Computed values

With r²SCAN, we obtain for the random-alloy phase of Sc2.5Zr2.5Sn3 (space group #193) a ΔH_mix of 15.3 meV/atom, an interaction parameter of mixing Ω_mix of 0.098 eV per shared site, a D_calc of 6.29 g/cm^3 and an excess volume relative to Vegard's law of -0.4 %.

Calculations on the random-alloy phase of Ni0.75Cu2.25Pt (space group #221) with r²SCAN yield a ΔH_mix of 29.2 meV/atom, an interaction parameter of mixing Ω_mix of 0.208 eV per shared site, a total spin moment per atom of 0.19 μB per atom, a D_calc of 12.83 g/cm^3 and an excess volume relative to Vegard's law of 0.2 %.

Calculations on the random-alloy phase of RhGa0.733Mg0.267 (space group #221) with r²SCAN yield a ΔH_mix of -111.3 meV/atom, an interaction parameter of mixing Ω_mix of -1.138 eV per shared site, a D_calc of 9.72 g/cm^3 and an excess volume relative to Vegard's law of -1.0 %.

Calculations on a random alloy of Cu2HgGe0.733Sn0.267S4 (space group I-42m) with r²SCAN yield a ΔH_mix of 2.2 meV/atom, an interaction parameter of mixing Ω_mix of 0.089 eV per shared site, a D_calc of 5.54 g/cm^3 and an excess volume relative to Vegard's law of 0.0 %.

Calculations on the random-alloy phase of CuAl0.375Ga0.625S2 (space group #122) with r²SCAN yield a ΔH_mix of 0.7 meV/atom, an interaction parameter of mixing Ω_mix of 0.011 eV per shared site, a D_calc of 4.07 g/cm^3 and an excess volume relative to Vegard's law of 0.0 %.

With r²SCAN, we obtain for the random-alloy phase of Zr1.25La3.75Si4 (space group #92) a ΔH_mix of 109.7 meV/atom, an interaction parameter of mixing Ω_mix of 1.054 eV per shared site, a total spin moment per atom of 0.05 μB per atom, a D_calc of 5.36 g/cm^3 and an excess volume relative to Vegard's law of 0.4 %.

With r²SCAN, we obtain for the random-alloy phase of Ta0.25Ho0.75B2 (space group #191) a ΔH_mix of -42.0 meV/atom, an interaction parameter of mixing Ω_mix of -0.671 eV per shared site, a D_calc of 9.59 g/cm^3 and an excess volume relative to Vegard's law of -1.4 %.

Calculations on the random-alloy phase of Ta0.5Ho0.5B2 (space group #191) with r²SCAN yield a ΔH_mix of -81.8 meV/atom, an interaction parameter of mixing Ω_mix of -0.982 eV per shared site, a D_calc of 10.54 g/cm^3 and an excess volume relative to Vegard's law of -2.1 %.

Calculations on the random-alloy phase of Pb0.633Cu0.367S (space group #225) with r²SCAN+rVV10 (remark: The cell didn't keep the structure that is given, since its atoms moved up to 2.2 Å from their sites and it was strained by 5%, so its values are those of a distorted form) yield a ΔH_mix of 98.4 meV/atom, an interaction parameter of mixing Ω_mix of 0.848 eV per shared site, a total spin moment per atom of 0.03 μB per atom, a D_calc of 6.71 g/cm^3 and an excess volume relative to Vegard's law of 9.3 %.

Calculations on the random-alloy phase of Sc0.75Mg0.25Pd3 (space group #221) with r²SCAN yield a ΔH_mix of 0.1 meV/atom, an interaction parameter of mixing Ω_mix of 0.003 eV per shared site, a D_calc of 9.57 g/cm^3 and an excess volume relative to Vegard's law of 0.1 %.

With r²SCAN+U, we obtain for a random alloy of Ni0.5Mn0.5O (space group Fm-3m) a ΔH_mix of 11.4 meV/atom, an interaction parameter of mixing Ω_mix of 0.091 eV per shared site and a D_calc of 6.03 g/cm^3.

Calculations on a random alloy of Cu0.75Ag0.25GaSe2 (space group I-42d) with r²SCAN yield a ΔH_mix of 7.2 meV/atom, an interaction parameter of mixing Ω_mix of 0.154 eV per shared site, a D_calc of 5.57 g/cm^3 and an excess volume relative to Vegard's law of -0.1 %.

Calculations on a random alloy of CuAl0.125Ga0.875S2 (space group I-42d) with r²SCAN yield a ΔH_mix of 0.3 meV/atom, an interaction parameter of mixing Ω_mix of 0.012 eV per shared site, a D_calc of 4.30 g/cm^3 and an excess volume relative to Vegard's law of 0.0 %.

Calculations on the random-alloy phase of NbTaC (Nb content 50%) (space group #225) with r²SCAN yield a ΔH_mix of -4.1 meV/atom, an interaction parameter of mixing Ω_mix of -0.033 eV per shared site, a D_calc of 11.06 g/cm^3 and an excess volume relative to Vegard's law of 0.0 %.

With r²SCAN, we obtain for the random-alloy phase of SrInYO4 (space group #62) a ΔH_mix of 15.1 meV/atom, an interaction parameter of mixing Ω_mix of 0.211 eV per shared site, a D_calc of 6.04 g/cm^3 and an excess volume relative to Vegard's law of 0.2 %.

Calculations on a random alloy of BP0.762As0.238O4 (space group I-4) with r²SCAN yield a ΔH_mix of 2.2 meV/atom, an interaction parameter of mixing Ω_mix of 0.072 eV per shared site, a D_calc of 3.00 g/cm^3 and an excess volume relative to Vegard's law of 0.1 %.